Calculated properties

Calculations on BaYbIn2Sn2 (P-6m2) with r²SCAN yield a net magnetization of 0.00 μB/atom.
Calculations on Na5AgTe3 (I-4m2) with GGA-PBEsol yield a net magnetization of 0.00 μB/atom.
Calculations on LiGeSbTe3 (P3m1) with r2SCAN+rVV10 yield a net magnetization of 0.00 μB/atom.
Calculations on TcIr7 (Fm-3m) with r²SCAN yield a net magnetization of 0.00 μB/atom.
Calculations on LiMnRuCl6 (P312) with r2SCAN+U+rVV10 yield a net magnetization of 0.00 μB/atom.
With r²SCAN, we obtain for L12 ScGa3 (Pm-3m) a net magnetization of 0.00 μB/atom.
Calculations on CsK2Cu2Cl7 (Cmcm) with r2SCAN+rVV10 yield a net magnetization of 0.00 μB/atom.
Calculations on chromium tetrafluoride (P42/mnm) with GGA-PBE yield a net magnetization of 0.00 μB/atom.